Computed values

* HfTiNbMn3 (space group I4/mmm): PBEsol+SOC magnetic moment per atom 0.22 μB per atom
* Pd2PtCuHg2 (space group P4mm): r2SCAN meta-GGA formation energy -0.18 eV per atom
* Ho3Ru4Si12 (space group Cmce), Mössbauer signal from 99Ru nuclei: r2SCAN meta-GGA average isomer shift relative to Ru metal -0.27 mm/s
* BaSrMgWO6 (space group F-43m), electrons in the conduction band: HSE06+SOC maximum power factor divided by relaxation time at 300 K 24 ×10¹⁰ W/(m K² s), maximum power factor divided by relaxation time at 600 K 52 ×10¹⁰ W/(m K² s), maximum power factor divided by relaxation time at 900 K 63 ×10¹⁰ W/(m K² s)
* AgGa2BiSe2 (space group I-4m2): PET-MAD-S 1.6 (machine-learned potential) Voigt–Reuss–Hill shear modulus 18.22 GPa, modulus of elasticity (Hill average) 48.53 GPa, elastic stiffness constant C11 76.34 GPa, elastic stiffness constant C12 28.22 GPa, elastic stiffness constant C13 39.99 GPa, elastic stiffness constant C33 64.08 GPa
* film of MoN(11-20) on Sm(0001): r²SCAN+rVV10 interface separation energy 3.82 J/m2, shortest film–substrate distance 2.26 Å, contact potential difference Φ(MoN) − Φ(Sm) 0.97 eV
* defect chalcopyrite ZnGa2Te4, point defect Si_Ga, site 2b at 0 0 0.5: DD-RSH-CAM charge-state transition level (0/+1) referenced to the VBM 1.60 eV, donor ionization energy (0/+1) 0.36 eV, acceptor ionization energy (-1/0) 1.73 eV, charge-state transition level (-1/0) under the CBM 0.24 eV
* CsTbS2 (space group P6_3/mmc), (0001) face: r²SCAN+rVV10 (remark: 4f levels left out) semilocal electron affinity χ = E_vac − EC -0.42 eV, surface semilocal IP 2.06 eV